Simulation summary

- Er₄GeSe₃ in I4/mmm: r²SCAN+rVV10 (remark: 90% if the elements aren't told apart) area fraction of the dominant facet family in the Wulff shape 59 %
- Ni₃Cu₃Fe in R3m: PBEsol E_form 0.03 eV atom⁻¹
- RbK3In2Br6 in C2/m: r²SCAN+rVV10 shifted to the HSE06 gap refractive index along the b axis at 589 nm 1.90, refractive index at 589 nm at 46° to the c axis 1.91, refractive index at 589 nm in a direction 32° from the a axis 1.91
- Mo2W2Se7S in Cm, -1.5% uniaxial strain along [001]: PET-MAD-S 1.6+D3(BJ) (machine-learned potential) lowest zone-centre optic mode frequency (negative when imaginary) 20.87 cm⁻¹